DFT results

With linear response in r2SCAN, we obtain for CaNi4In6 in P-6m2, No. 187 (spin-orbit: if heavy) a λep of 0.21.
With r2SCAN+U, we obtain for denningite-type CuMnTe4O10 an average Bader volume of Cu of 9.7 Å³, an average Bader volume of Mn of 9.7 Å³, an average Bader volume of Te of 21.1 Å³ and an average Bader volume of O of 13.9 Å³.